First-principles data

GW (G₀W₀@r²SCAN) run on triclinic MgV₅O₁₀ (magnesium vanadium oxide) in P1 finished: VBM splitting between the two spin channels = 3.07 eV, energy separation between the spin-up and spin-down conduction band minima = 0.46 eV, VBM quasiparticle weight Z = 0.61, quasiparticle weight at the conduction band minimum = 0.62